DFT results

* Hf2ZrSe6 (space group P-31m, #162): MN12-SX electron effective mass m* 0.54 m_0
* Mn2YGe2 (space group I4/mmm, #139): r2SCAN 1D u_rms(Y) at 298 K 0.085 Å, 1D u_rms(Mn) at 298 K 0.084 Å, 1D u_rms(Ge) at 298 K 0.081 Å